Calculated properties

[r2SCAN meta-GGA] CaAg5SbO6 (P-31c): highest polar LO phonon frequency = 633 cm⁻¹
[HSE06 hybrid DFT] CoGaS (Pmn21): B_0 = 114 GPa
[HSE06 hybrid DFT] trigonal SrMn2Cl6 (P-31m): theoretical E_g = 5.25 eV
[the study of doping limits (r2SCAN+rVV10, against HSE06's band edges)] β-Ga2Se3: p-type doping limit above the VBM = -0.08 eV, n-type doping limit below the CBM = 0.09 eV, min(n-type doping limit below CBM, p-type doping limit above VBM) = -0.08 eV
[rVV10] tetragonal Hf3Te2 (I4/mmm), nanosheet, 3 layers: cleavage energy E_cl = 0.58 J m-2
[r2SCAN meta-GGA] Fe7Ir (Im-3m): density of states at the Fermi level with spin-orbit coupling = 0.68 per eV per atom, cohesive energy including spin-orbit coupling = 4.92 eV per atom
[r2SCAN meta-GGA] Nb5VMn4 (P4/mmm): Nb 4d partial density of states at the Fermi level per eV per Nb atom = 0.27, V 3d partial density of states at the Fermi level per eV per V atom = 1.00, Mn 3d partial density of states at the Fermi level per eV per Mn atom = 0.38
[r2SCAN meta-GGA] La3Ir0.25Ta0.75O7 (Cmcm), random-alloy phase: ΔH_mix = 0.6 meV atom⁻¹, interaction parameter Ω = 0.035 eV per shared site, net spin magnetization = 0.00 μB per atom, density ρ = 7.21 g cm⁻³, excess volume relative to Vegard's law = 0.3 %
[r2SCAN meta-GGA] hexagonal Li4Ba (10-11) surface (P63/mmc), Li termination above 2 Li: E_vac − E_F = 2.63 eV
[r2SCAN meta-GGA] CaPtAu2Ga4 (R-3m): real permittivity ε′ at 633 nm = -15, imaginary part of the dielectric function at 633 nm = 27
[PBEsol0] beta-WO3 (Pbcn), +1.2% uniaxial strain along [001]: theoretical E_g = 3.42 eV; vs lab value: unstrained WO3 (phase not stated): band gap = 2.8 eV (indirect, approximate)
[r2SCAN meta-GGA] monoclinic LaIr3P2 (C2/m): density ρ = 13.1 g cm⁻³
[r2SCAN meta-GGA] stillwellite-type PrGeBO5 (P31): enthalpy of formation = -2.73 eV per atom
[r2SCAN meta-GGA] rhombohedral Ir3In2S2 (R-3m): single-crystal elastic constant C11 = 249 GPa, single-crystal elastic constant C12 = 98.4 GPa, single-crystal elastic constant C13 = 73.4 GPa, single-crystal elastic constant C33 = 196 GPa, single-crystal elastic constant C44 = 52.6 GPa, single-crystal elastic constant C14 = -7.2 GPa
[r2SCAN meta-GGA] orthorhombic MnFe3B4 (Pmm2): CIELAB lightness L* = 77, CIELAB a* (+ red, − green) = -1, CIELAB b* = 4, chroma in the CIE L*a*b* colour space = 4
[r2SCAN+U] monoclinic Zn2NiSeO6 (C2/c): V_zz at the Zn nucleus = 3.14 ×10²¹ V/m², (V_xx − V_yy)/V_zz at the Zn site = 0.96, Zn quadrupolar coupling constant C_Q (absolute value) = 9.27 MHz, highest nuclear quadrupole resonance frequency of zinc = 2.47 MHz, V_zz at the Ni nucleus = 2.81 ×10²¹ V/m², (V_xx − V_yy)/V_zz at the Ni site = 0.07